| Formula | Symmetry | Method | Result |
|---|---|---|---|
| AgBSi | P6_3/mmc | DFT-LDA | volume of the unit cell (Z = 2) 80.42 Å³ |
| BaCO3 | P6_3/m | r²SCAN+rVV10 | volume of the unit cell 159.7 Å³; number of formula units Z 2 |
| AgCuAlInTe4 | I-4 | PET-OMat-S (machine-learned potential) | volume of the unit cell (Z = 2) 500.3 Å³ |
| double perovskite Sr2CoUO6 | - | r²SCAN+U | volume of the unit cell (20 atoms) 276.8 Å³ |